First-principles data

Crystal & Space group & Functional & Remark & Total spin moment per formula unit [μB] \\
\hline
hexagonal Nb₅Ge₃B & P6₃/mcm & r2SCAN & - & 0.00 \\
tetragonal Mn₃Co₄Ge & I4/mmm & PBEsol & - & 13.00 \\
pyrite-type MnSe2 & Pa-3 & RPBE & in its own antiferromagnetic order & 0.00 \\
cubic ZrVF₆ & Fm3̄m & PBE & - & 0.00 \\
Ga5GeSb3Te & P1 & r2SCAN+rVV10 & - & 0.00 \\
tetragonal MnAgTl₂Te₄ & I4̄2m & PBEsol & another spin order may be lower & 4.02 \\
orthorhombic HfTa₂P & Cmcm & r2SCAN & - & 0.00 \\
orthorhombic Sr₃RuN₃ & Cmcm & r2SCAN & - & 0.00 \\
trigonal BaCaMg₄N₄ & P3̄m1 & r2SCAN & - & 0.00 \\
Li2CaGeSe4 & I-42m & HSE06+D3 & - & 0.00 \\
tetragonal MnCoB₂ & I4̄m2 & r2SCAN & another spin order may be lower & 2.2 \\
rhombohedral Na₂Pb₂S₃ & R3̄m & r2SCAN+rVV10 & the magnetic order is undecided & 0.43 \\
trigonal PbBi₂Po₂ & P3̄m1 & r2SCAN+rVV10 & - & 0.00 \\
tetragonal Rb₂LaNb₂O₇Cl & P4/mmm & PBE0 & - & 0.00 \\
rhombohedral CoPd₂Ni₂ & R3m & PBEsol & another spin order may be lower & 3.67 \\
monoclinic Na₃Ag₂IrO₆ & C2/m & r2SCAN & - & 0.00 \\
orthorhombic Cd₄TeSe₃ & Pmm2 & r2SCAN+rVV10 & - & 0.00 \\
tetragonal Mn₃NiPt₁₂ & P4/mmm & r2SCAN & - & 15.39 \\
orthorhombic CaB₂TeO₆ & Pna2₁ & r2SCAN & - & 0.00 \\
Ba2As & P21/c & r2SCAN+rVV10 & - & 0.00 \\
monoclinic Sr₂GdSbO₆ & P2₁/c & r2SCAN & - & 0.00 \\
LuYO3 & P63/mmc & r2SCAN & - & 0.00 \\
tetragonal NdNi₂GeSb & P4/nmm & PBEsol & another spin order may be lower & 3.35 \\
orthorhombic MnCrSe₂ & Pmc2₁ & r2SCAN+rVV10 & the magnetic order is undecided & 1.0 \\
hexagonal Co₄InTl & P6̄m2 & LDA & another spin order may be lower & 3.73 \\
CuFeO(PO4) & C2/c & PBEsol & - & 0.00 \\
monoclinic OsInO₄ & P2₁/c & rev-vdW-DF2 & - & 0.44 \\
hexagonal Zr₅Al₃N & P6₃/mcm & r2SCAN & - & 0.00 \\
trigonal CsFeGaF₆ & P312 & HISS & another spin order may be lower & 4.00 \\
rhombohedral CoHfO₃ & R3̄ & PBE & other calculations of this phase find no net moment & 3.0 \\
YScAl & I4mm & r2SCAN & - & 0.00 \\
cubic caesium lithium molybdate & - & r2SCAN & - & 0.00 \\